Formula & Symmetry & Functional & Result \\
\hline
Ga4TeSeS2 & P3m1, No. 156 & rVV10 & unit cell volume (8 atoms) 203.3 Å³ \\
RaSrTa4N8 & P-31m, No. 162 & r2SCAN & unit cell volume (14 atoms) 240.5 Å³ \\
AgSbF6 & Fm-3m & PBE & volume of the unit cell (32 atoms) 680.6 Å³ \\
AlAgCu2 & P-3m1 & LDA & unit cell volume 52.89 Å³; number of formula units Z 1 \\
NaZnP & P4/nmm & r²SCAN+rVV10 & conventional cell volume (6 atoms) 109.6 Å³ \\
ZnMoO4 & P-1, No. 2 & HSEsol & unit cell volume 509.4 Å³; number of formula units Z 6 \\
YIr2O6 & P-31m & r2SCAN & unit-cell volume (Z = 1) 112.1 Å³ \\
AlIn3Sb4 & P-43m, No. 215 & r2SCAN & unit-cell volume 269.4 Å³; number of formula units Z 1; volume per atom 33.67 Å³ \\
HfO2 & Pa-3, No. 205 & MACE-MPA-0 (machine-learned potential) & volume of the unit cell (Z = 4) 138.2 Å³; volume per atom 11.52 Å³ \\
Sr4La5C18 & P4/mmm, No. 123 & r2SCAN & unit cell volume 955.8 Å³; number of formula units Z 2 \\
Mg2CdSnSe4 & C2, No. 5 & SevenNet-l3i5 (machine-learned potential) & conventional cell volume 749.7 Å³; number of formula units Z 4 \\
ScTa2Fe3 & P4/mmm, No. 123 & r²SCAN+rVV10 & conventional cell volume 86.45 Å³; number of atoms in the cell 6 \\
InGa2Al2N5 & R3m, No. 160 & r2SCAN & unit cell volume (hexagonal axes, 30 atoms) 354.4 Å³ \\
cubanite (CuFe2S3) & - & r²SCANh & unit cell volume (24 atoms) 450.5 Å³ \\
CuScNF & P3m1, No. 156 & WC & cell volume 57.82 Å³; number of atoms in the cell 4 \\
Pb5Bi2O2 & P4/mmm, No. 123 & PBEsol & volume of the conventional unit cell (9 atoms) 236.1 Å³ \\
Si2N2IBr & C2, No. 5 & r²SCAN+rVV10 & unit cell volume (24 atoms) 484.1 Å³; volume per atom 20.17 Å³ \\
Ni2CuAl & P4/mmm, No. 123 & LDA & unit cell volume (Z = 1) 43.25 Å³ \\
Mg2Be2TeSe3 & C2 & HSE06 & unit cell volume 363.0 Å³; number of formula units Z 2 \\
Ga3N2P & R32, No. 155 & r²SCAN+rVV10 & unit cell volume (hexagonal axes) 696.9 Å³; number of formula units Z 6 \\
LuIr2Ge & I41/amd, No. 141 & PBE & unit cell volume (Z = 8) 595.2 Å³; volume per atom 18.60 Å³ \\
Ti2Co3NiGe4 & C222, No. 21 & HSE06 & unit-cell volume 270.9 Å³; number of atoms in the cell 20 \\
BiFeO3 & R3m & r²SCAN+rVV10 & unit cell volume (hexagonal axes) 189.9 Å³; number of formula units Z 3; volume per atom 12.66 Å³ \\
Sr3Ga4O9 & P-1, No. 2 & r²SCAN0 & unit cell volume (32 atoms) 478.1 Å³; volume per atom 14.94 Å³ \\
Rb2Sc2F4BrCl3 & I4mm, No. 107 & r2SCAN & unit cell volume (Z = 2) 570.3 Å³ \\
TiNbRu3Al & Amm2 & HSE06 & unit cell volume (Z = 2) 172.3 Å³; volume per atom 14.36 Å³ \\
Ba2Au6AlSi & Immm, No. 71 & r2SCAN & cell volume (20 atoms) 490.2 Å³ \\
Ag2ZrSSe2 & Cmc21, No. 36 & r2SCAN & unit cell volume (Z = 4) 612.4 Å³ \\
Mg3Ag4In & R-3m, No. 166 & r2SCAN & cell volume (hexagonal axes, 24 atoms) 439.7 Å³ \\
InGa3P3Sb & P3m1 & r²SCAN+SOC & unit-cell volume (8 atoms) 189.4 Å³ \\
GaAl2BN4 & Pm, No. 6 & SevenNet-0 (machine-learned potential) & volume of the conventional unit cell 77.01 Å³; number of atoms in the cell 8; volume per atom 9.627 Å³ \\
Co3GaSnS2 & R-3m, No. 166 & r²SCAN+rVV10 & volume of the conventional unit cell (hexagonal axes, 21 atoms) 302.0 Å³ \\